crystal; symmetry; functional; result
triclinic KH2F4; P-1; r2SCAN+rVV10; "average Bader volume of K 18.7 Å3; average Bader volume of H 0.9 Å3; average Bader volume of F 16.1 Å3"
orthorhombic ScAu3; Pmmn; r²SCAN; "average Bader volume of Sc 10.2 Å3; average Bader volume of Au 20.5 Å3"
rhombohedral K3SbSe3S; R3c; r2SCAN+rVV10; "average Bader volume of K 21.9 Å3; average Bader volume of Sb 21.1 Å3; average Bader volume of Se 40.6 Å3; average Bader volume of S 36.9 Å3"
tetragonal HfTaMo; I4mm; r²SCAN; "average Bader volume of Hf 15.8 Å3; average Bader volume of Ta 19.1 Å3; average Bader volume of Mo 20.1 Å3"